Calculated properties

| compound | symmetry | functional | CIE L* | CIE a* | CIELAB b* | CIELAB chroma |
|---|---|---|---|---|---|---|
| TaRuRh2 | P4/mmm | r2SCAN meta-GGA | 82 | -1 | -2 | 2 |